First-principles data

According to DFT (r2SCAN), the inner-shell 3d electrons of La atoms in rhombohedral LaOF (space group R-3m) (reference: fcc lanthanum, in space group 225) has an initial-state CLS of -3.56 eV.